Calculated properties

Cs2SnBr2F4 [I4/mmm] was studied in r2SCAN+rVV10, where its conduction-band effective mass parallel to the ab plane equals 0.97 m₀ and its electron effective mass along c equals 0.29 m₀. CuSbF7 [Imma] was studied in r2SCAN meta-GGA, where its single-crystal elastic constant C44 equals 11.6 GPa, its single-crystal elastic constant C55 equals 11.7 GPa and its single-crystal elastic constant C66 equals 10.8 GPa. Within DFT (PBEsol), Mg2CdO3 [P-3m1] (+0.8% biaxial strain in the (10-10) plane) is found to have a lowest optical phonon frequency at Γ (imaginary shown as negative) of 122.5 cm-1, an average κL at 300 K of 8.497 W m⁻¹ K⁻¹, a κL (⊥ c, 300 K) of 9.599 W m⁻¹ K⁻¹ and an isotopically pure lattice thermal conductivity κ_pure at 300 K, averaged over x, y and z of 8.722 W m⁻¹ K⁻¹. ordered FeI2.5Br0.5 [P1] was studied in r2SCAN+U+rVV10, where its energy separation to the next valence band of the same spin equals 0.02 eV.